Computed values

| Crystal | Symmetry | System | Theory | Remark | Result |
|---|---|---|---|---|---|
| orthorhombic PdK2S2 | Immm | - | r²SCAN | - | average electron effective mass 0.76 mₑ |
| tetragonal Ba3BN3 | P4/mmm | n-type carriers | r²SCAN+SOC | The undoped crystal's own electrons and holes change the coefficient by 10 μV/K or more up to 10¹⁹ per cm³ at 900 K, and the second set's often at heavier doping and lower temperature too. Those values hang on the gap, and on giving electrons and holes the same relaxation time. r2SCAN usually makes a gap too narrow. HSE06 gives these bands a gap of 1.31 eV | 900 K Seebeck coefficient when doped to 1e+18 carriers per cubic centimeter -306 uV/K; 900 K Seebeck coefficient when doped to 1e+19 carriers per cubic centimeter -365 uV/K; 900 K Seebeck coefficient when doped to 1e+20 carriers per cubic centimeter -196 uV/K; 900 K Seebeck coefficient when doped to 1e+21 carriers per cubic centimeter -109 uV/K |
| tetragonal SrCu2B2O6 | I-42m | - | r²SCAN+U | - | bulk elastic modulus 85 GPa |
| Y2O2(CN2) | P-3m1 | - | r²SCAN shifted to the HSE06 gap | - | direct absorption onset at α = 1 μm⁻¹ 5.95 eV; calculated absorption threshold measured from the band-gap energy 0.74 eV; direct absorption onset at α = 10 μm⁻¹ 6.27 eV; α_dir(589 nm) 0.00 per μm; theoretical maximum power conversion efficiency of a 0.5 μm thick solar cell from direct absorption 0.0 % |
| Sc6Si2Te3Se | C2/m | - | r²SCAN | - | shortest Sc–Si distance 2.63 angstrom; shortest Sc–Se distance 2.77 angstrom; shortest Sc–Te distance 2.94 angstrom |
| AgAuO2 | Pmmm | - | r²SCAN | - | cell volume per atom 15.1 Å³/atom |
| Nb2NiRh | P4/mmm | - | r²SCAN | metallic, and in good metals electrons carry most of the heat | B/G 3.34; longitudinal acoustic velocity 5.62 km/s; transverse acoustic velocity 2.60 km/s; average speed of sound 2.93 km/s; Debye temperature θD 355 K; κ_min 1.0 W/(m·K) |
| rhombohedral PtCa3NaO6 | R-3c | - | r²SCAN | - | Ca NQCC (absolute value) 2.34 MHz; max. NQR freq. (Ca) 0.492 MHz; principal EFG component Vzz at the O site 10.8 ×10²¹ V/m²; ηQ(O) 0.21; O NQCC (absolute value) 6.71 MHz; max. NQR freq. (O) 2.00 MHz |
| tetragonal CuRhSrSb2 | P4/nmm | - | r²SCAN | - | modulus of rigidity (G) 26.6 GPa; modulus of elasticity in tension 71.9 GPa; Poisson's ratio ν 0.35; density 7.39 g/cm3; bulk modulus 81.8 GPa |
| cubic LuMg (100) on a tetragonal TaP (001) substrate | - | - | r²SCAN+rVV10 | - | V_CPD -1.31 eV |
| monoclinic TlCsO | C2/m | - | r²SCAN+rVV10 | - | average electron effective mass 0.42 mₑ |
| tetragonal Rb2TeBr5Cl | I4 | - | rev-vdW-DF2 | doubtful: it includes the strain energy of another functional's geometry | ΔHf -1.33 eV/atom |
| Sc4PtNi2Ge | R-3m | - | r²SCAN+rVV10 | - | ΔHf -0.78 eV/atom |
| triclinic C7H9N2NaO6 | P-1 | - | r²SCAN+SOC | The undoped crystal's own electrons and holes change the coefficient by 10 μV/K or more up to 10¹⁸ per cm³ at 900 K, and the second set's often at heavier doping and lower temperature too. Those values hang on the gap, and on giving electrons and holes the same relaxation time. r2SCAN usually makes a gap too narrow. HSE06 gives these bands a gap of 2.17 eV; The holes are so heavy that they may hop rather than move in bands, which the calculation assumes | relaxation-time-normalized electrical conductivity of the undoped crystal along its most conductive axis at 900 K 0.0045 ×10¹⁸ per Ω m s; σ2/τ (undoped, 900 K) 5.9e-05 ×10¹⁸ per Ω m s |
| monoclinic ordered Zr2PSe1.5S0.5 | Pm | -1.5% uniaxial strain along [100] | HSE06+D3(BJ) | - | cell volume per atom 20.4 Å³/atom |
| K3AuI2 | I4/mmm | - | rev-vdW-DF2 | - | lowest zone-center optical phonon frequency (negative if imaginary) 25.66 cm⁻¹ |